Simulation summary

LiVO3 in R-3, (10-14) surface by r2SCAN => surface energy γ 0.5 J/m2
Co3ScSi2 in P6/mmm, (10-10) face, spin-paired calculation by r2SCAN => surface energy γ 2.6 J/m2
BiKS2 in P-3m1, (10-10) face, t_film = 14.0 Å by PET-OMAD-S (machine-learned potential) => surface energy γ 0.3 J/m2
NbZrO4 in C2/m, (1 0 0) face, O termination above Nb, O and O by r2SCAN => surface energy γ 1.1 J/m2
Na2CaP2O7 in P-1, (001) surface by r2SCAN => surface energy γ 0.5 J/m2
ordered Cd0.2Zn0.8Se0.8Te0.2 in Imm2, (1 0 0) face, t_film = 8.2 Å by LDA (remark: doubtful: it includes the strain energy of another functional's geometry) => surface energy γ 0.4 J/m2
TaCa2N3 in Cmc21, (1 0 0) face, Ca termination above N by r2SCAN => surface energy γ 0.9 J/m2
Ga2NiCo in P4/mmm, (1 0 3) face by r2SCAN => surface energy γ 1.6 J/m2
C54 TiGe2 in Fddd, (1 1 1) face by r²SCAN+rVV10 => surface energy γ 1.5 J/m2
NiCd2O4 in P4122, (1 1 0) face, spin-paired calculation by r²SCAN+U => surface energy γ 1.1 J/m2
Ba2Sb3 in P21/c, (0 0 1) face by r²SCAN+rVV10 (remark: may be polar) => surface energy γ 0.6 J/m2
Ca3HfSi2O9 in P21/c, (10-2) surface by r2SCAN => surface energy γ 0.9 J/m2
FeNaCs2F6 in Fm-3m, (1 0 0) face by r2SCAN => surface energy γ 0.4 J/m2
TiGeTe4 in Cmc21, (010) surface by r²SCAN+rVV10 => surface energy γ 0.2 J/m2
rocksalt HfN in Fm-3m, (1 0 0) face by r²SCAN+rVV10 => surface energy γ 2.0 J/m2
AlCdSbS in R3m, (11-20) face, t_film = 10.6 Å by HSE06 => surface energy γ 0.4 J/m2